Cu2PdSnS4 [I-42m] by r²SCAN → spin polarization P at the Fermi energy 2 %